Ti5Ta4Nb2 (P-1); DFT (r2SCAN); plasma frequency: 3.54 eV; rms Fermi velocity: 2.47 ×10⁵ m/s; resistivity times mean free path: 10.6 ×10⁻¹⁶ Ω m²; lowest plasma frequency: 3.41 eV; highest plasma frequency: 3.68 eV; resistivity times mean free path along best axis: 9.86 ×10⁻¹⁶ Ω m²
Ga₂In (Cmmm); DFT (r2SCAN); plasma frequency: 9.39 eV; rms Fermi velocity: 13.4 ×10⁵ m/s; resistivity times mean free path: 7.88 ×10⁻¹⁶ Ω m²; lowest plasma frequency: 8.73 eV; highest plasma frequency: 9.78 eV; resistivity times mean free path along best axis: 7.42 ×10⁻¹⁶ Ω m²
Al₃Zn₂La (C2/m); DFT (r2SCAN); plasma frequency: 3.50 eV; rms Fermi velocity: 5.46 ×10⁵ m/s; resistivity times mean free path: 23.9 ×10⁻¹⁶ Ω m²; lowest plasma frequency: 2.45 eV; highest plasma frequency: 4.22 eV; resistivity times mean free path along best axis: 17.5 ×10⁻¹⁶ Ω m²
Nb₅Sb₄ (I4/m); DFT (r2SCAN); plasma frequency: 2.63 eV; rms Fermi velocity: 3.41 ×10⁵ m/s; resistivity times mean free path: 26.2 ×10⁻¹⁶ Ω m²; lowest plasma frequency: 2.43 eV; highest plasma frequency: 2.99 eV; resistivity times mean free path along best axis: 19.8 ×10⁻¹⁶ Ω m²
Ga₂Au₉Sr₃ (Immm); DFT (r2SCAN); plasma frequency: 4.28 eV; rms Fermi velocity: 6.84 ×10⁵ m/s; resistivity times mean free path: 19.6 ×10⁻¹⁶ Ω m²; lowest plasma frequency: 3.79 eV; highest plasma frequency: 5.09 eV; resistivity times mean free path along best axis: 14.4 ×10⁻¹⁶ Ω m²
AlCr₂Si₃ (P4mm); DFT (r2SCAN); plasma frequency: 2.71 eV; rms Fermi velocity: 3.50 ×10⁵ m/s; resistivity times mean free path: 24.4 ×10⁻¹⁶ Ω m²; lowest plasma frequency: 2.11 eV; highest plasma frequency: 2.97 eV; resistivity times mean free path along best axis: 20.2 ×10⁻¹⁶ Ω m²
CrPd2Pt8 (C2/m); DFT (r2SCAN); plasma frequency: 3.09 eV; rms Fermi velocity: 2.02 ×10⁵ m/s; resistivity times mean free path: 12.1 ×10⁻¹⁶ Ω m²; lowest plasma frequency: 2.71 eV; highest plasma frequency: 3.28 eV; resistivity times mean free path along best axis: 10.4 ×10⁻¹⁶ Ω m²
Ni₅SiSb (P4/mmm); DFT (r2SCAN); plasma frequency: 3.80 eV; rms Fermi velocity: 3.84 ×10⁵ m/s; resistivity times mean free path: 14.0 ×10⁻¹⁶ Ω m²; lowest plasma frequency: 3.77 eV; highest plasma frequency: 3.81 eV; resistivity times mean free path along best axis: 14.0 ×10⁻¹⁶ Ω m²
MoV₂Te₆ (C2/m); r²SCAN+rVV10; plasma frequency: 0.70 eV; rms Fermi velocity: 1.91 ×10⁵ m/s; resistivity times mean free path: 206 ×10⁻¹⁶ Ω m²; lowest plasma frequency: 0.41 eV; highest plasma frequency: 0.85 eV; resistivity times mean free path along best axis: 144 ×10⁻¹⁶ Ω m²
Ag₃RbBr₆ (P1); r²SCAN+rVV10; plasma frequency: 0.67 eV; rms Fermi velocity: 2.03 ×10⁵ m/s; resistivity times mean free path: 254 ×10⁻¹⁶ Ω m²; lowest plasma frequency: 0.39 eV; highest plasma frequency: 0.98 eV; resistivity times mean free path along best axis: 137 ×10⁻¹⁶ Ω m²
CuNiMnSe4 (Imma); DFT (r2SCAN); plasma frequency: 2.60 eV; rms Fermi velocity: 3.47 ×10⁵ m/s; resistivity times mean free path: 26.9 ×10⁻¹⁶ Ω m²; lowest plasma frequency: 2.53 eV; highest plasma frequency: 2.67 eV; resistivity times mean free path along best axis: 25.1 ×10⁻¹⁶ Ω m²
BiTiSb (Ima2); DFT (r2SCAN); plasma frequency: 1.80 eV; rms Fermi velocity: 3.48 ×10⁵ m/s; resistivity times mean free path: 56.7 ×10⁻¹⁶ Ω m²; lowest plasma frequency: 1.61 eV; highest plasma frequency: 2.11 eV; resistivity times mean free path along best axis: 40.6 ×10⁻¹⁶ Ω m²
AlFe₂ (I4₁/amd); DFT (r2SCAN); plasma frequency: 4.48 eV; rms Fermi velocity: 4.47 ×10⁵ m/s; resistivity times mean free path: 13.6 ×10⁻¹⁶ Ω m²; lowest plasma frequency: 3.57 eV; highest plasma frequency: 4.87 eV; resistivity times mean free path along best axis: 12.2 ×10⁻¹⁶ Ω m²
Mg₃Tb (Fm3̄m); DFT (r2SCAN); plasma frequency: 4.66 eV; rms Fermi velocity: 6.69 ×10⁵ m/s; resistivity times mean free path: 15.3 ×10⁻¹⁶ Ω m²
Ba4SrIn2 (R-3m); DFT (r2SCAN); plasma frequency: 1.78 eV; rms Fermi velocity: 2.39 ×10⁵ m/s; resistivity times mean free path: 40.0 ×10⁻¹⁶ Ω m²; lowest plasma frequency: 1.54 eV; highest plasma frequency: 1.89 eV; resistivity times mean free path along best axis: 36.7 ×10⁻¹⁶ Ω m²
Bi₂TiHf₂ (Cmc2₁); DFT (r2SCAN); plasma frequency: 1.95 eV; rms Fermi velocity: 2.28 ×10⁵ m/s; resistivity times mean free path: 33.3 ×10⁻¹⁶ Ω m²; lowest plasma frequency: 1.30 eV; highest plasma frequency: 2.25 eV; resistivity times mean free path along best axis: 26.3 ×10⁻¹⁶ Ω m²
Au₂Cu₅Pt₂ (C2/m); DFT (r2SCAN); plasma frequency: 5.72 eV; rms Fermi velocity: 7.60 ×10⁵ m/s; resistivity times mean free path: 12.2 ×10⁻¹⁶ Ω m²; lowest plasma frequency: 5.29 eV; highest plasma frequency: 6.17 eV; resistivity times mean free path along best axis: 10.9 ×10⁻¹⁶ Ω m²
GdFeB4 (Pbam); DFT (r2SCAN); plasma frequency: 2.03 eV; rms Fermi velocity: 2.81 ×10⁵ m/s; resistivity times mean free path: 35.4 ×10⁻¹⁶ Ω m²; lowest plasma frequency: 1.56 eV; highest plasma frequency: 2.67 eV; resistivity times mean free path along best axis: 20.1 ×10⁻¹⁶ Ω m²
La8Ge3Te4S (R-3m); r²SCAN+rVV10; plasma frequency: 2.90 eV; rms Fermi velocity: 5.77 ×10⁵ m/s; resistivity times mean free path: 33.9 ×10⁻¹⁶ Ω m²; lowest plasma frequency: 2.77 eV; highest plasma frequency: 2.96 eV; resistivity times mean free path along best axis: 32.9 ×10⁻¹⁶ Ω m²
PdRh₂Ca₈ (Cm); DFT (r2SCAN); plasma frequency: 2.58 eV; rms Fermi velocity: 3.51 ×10⁵ m/s; resistivity times mean free path: 27.2 ×10⁻¹⁶ Ω m²; lowest plasma frequency: 2.26 eV; highest plasma frequency: 2.96 eV; resistivity times mean free path along best axis: 21.7 ×10⁻¹⁶ Ω m²
Ta2NbC2 (C2/c); DFT (r2SCAN); plasma frequency: 4.46 eV; rms Fermi velocity: 5.40 ×10⁵ m/s; resistivity times mean free path: 14.8 ×10⁻¹⁶ Ω m²; lowest plasma frequency: 3.02 eV; highest plasma frequency: 6.24 eV; resistivity times mean free path along best axis: 8.41 ×10⁻¹⁶ Ω m²
CaEuAu2In4 (Amm2); DFT (r2SCAN); plasma frequency: 3.38 eV; rms Fermi velocity: 5.44 ×10⁵ m/s; resistivity times mean free path: 24.8 ×10⁻¹⁶ Ω m²; lowest plasma frequency: 3.16 eV; highest plasma frequency: 3.78 eV; resistivity times mean free path along best axis: 21.0 ×10⁻¹⁶ Ω m²
NbZrSc₂N₄ (P2/m); DFT (r2SCAN); plasma frequency: 5.75 eV; rms Fermi velocity: 6.74 ×10⁵ m/s; resistivity times mean free path: 10.5 ×10⁻¹⁶ Ω m²; lowest plasma frequency: 4.86 eV; highest plasma frequency: 6.34 eV; resistivity times mean free path along best axis: 9.06 ×10⁻¹⁶ Ω m²
Ba2Sr3InAl5 (P-6m2); DFT (r2SCAN); plasma frequency: 2.27 eV; rms Fermi velocity: 2.92 ×10⁵ m/s; resistivity times mean free path: 32.4 ×10⁻¹⁶ Ω m²; lowest plasma frequency: 2.26 eV; highest plasma frequency: 2.28 eV; resistivity times mean free path along best axis: 30.6 ×10⁻¹⁶ Ω m²